{"compound": "Fe2Ge3", "space_group": "R-3c", "method": "r2SCAN", "energy above hull [meV/atom]": 243, "cohesive energy [eV/atom]": 3.99, "states at Fermi level [per eV per atom]": 0.70, "unenhanced Sommerfeld coefficient [mJ/(mol K²)]": 8.25, "density [g/cm³]": 7.04}
{"compound": "rhombohedral BaIr₆Al₁₂ intermetallic", "space_group": "No. 166", "method": "r2SCAN", "energy above hull [meV/atom]": 32, "cohesive energy [eV/atom]": 5.43, "states at Fermi level [per eV per atom]": 0.28, "unenhanced Sommerfeld coefficient [mJ/(mol K²)]": 12.7, "density [g/cm³]": 8.21, "formation energy with spin-orbit coupling [eV/atom]": -0.795}